HSE06+D3 run on hexagonal tungsten disulfide (WS₂) (P6₃/mmc) finished: unit-cell volume = 100.5 Å³, number of formula units Z = 2
GGA-PBEsol run on L11 PtAg (R-3m) finished: unit-cell volume (hexagonal axes) = 93.68 Å³, number of formula units Z = 3
GGA-PBE run on monoclinic Zn₂TiSnO₆ (C2/m) finished: unit-cell volume = 251.9 Å³, number of atoms in the cell = 20
HSE06+D3 run on C2NF3 (Pnma) finished: unit-cell volume (Z = 4) = 391.9 Å³, volume per atom = 16.33 Å³